Computed values

compound & space group & functional & result \\
\hline
Ba3Tb2P4S16 & Pbcn & HSE06 & unit cell volume 2565 Å³; number of atoms in the cell 100; volume per atom 25.65 Å³ \\
In5AsSb4 & I-4m2, no. 119 & r²SCAN & cell volume 676.4 Å³; number of formula units Z 2; volume per atom 33.82 Å³ \\
Zr2MoRh & Fm-3m, no. 225 & r²SCAN & unit cell volume 286.1 Å³; number of atoms in the cell 16 \\
KBrF4 (potassium tetrafluoridobromate(III)) & I4/mcm, no. 140 & GGA-PBEsol & volume of the conventional unit cell 424.9 Å³; number of formula units Z 4; volume per atom 17.70 Å³ \\